DFT results

rhombohedral MnSiN<sub>2</sub> (space group R-3m, #166), using the MnCN<sub>2</sub> cell parameters by DFT (PBEsol) -> density of states within about 0.4 eV of the Fermi energy 0.464 states/eV per atom, maximum local spin moment 2.757 μ_B
rhombohedral Ga (space group R-3m, #166) by BEEF-vdW -> density of states within about 0.4 eV of the Fermi energy 0.356 states/eV per atom
Zr3Co4Ge2Si2 (space group Immm) by HISS -> density of states within about 0.4 eV of the Fermi energy 0.311 states/eV per atom
Ca2MgAu3Al4 (space group P-4m2), neutral Mg-on-Al antisite (site 2 of 3), 30-atom cell by r2SCAN meta-GGA -> density of states within about 0.4 eV of the Fermi energy 0.466 states/eV per atom
tetragonal YRhInGa<sub>4</sub> (space group P4/mmm, #123), substitutional Sn impurity at the Ga site, 1 in every 16 substituted by HSE06 hybrid DFT -> density of states within about 0.4 eV of the Fermi energy 0.257 states/eV per atom
triclinic Pd<sub>6</sub>Cu<sub>2</sub>AgZn<sub>3</sub> (space group P-1, #2) by r2SCAN meta-GGA -> density of states within about 0.4 eV of the Fermi energy 0.407 states/eV per atom, ω<sub>max</sub>(Γ) of the simulation cell 236.2 cm⁻¹, ΔE<sub>mix</sub> vs. C2/m Pd<sub>2</sub>CuZn and C2/m Pd<sub>2</sub>AgZn 5.872 meV per atom
VNi14Ge (space group P4/mmm), neutral O interstitial, 32-atom cell by OFR2 -> density of states within about 0.4 eV of the Fermi energy 1.244 states/eV per atom, spin polarization near E<sub>F</sub> -38.81 %, net spin magnetisation per cell 8.733 μ_B, maximum local spin moment 0.575 μ_B
AgNi8In3 (space group R3m), +1.5% biaxial strain in the (10-10) plane by mBEEF -> density of states within about 0.4 eV of the Fermi energy 1.040 states/eV per atom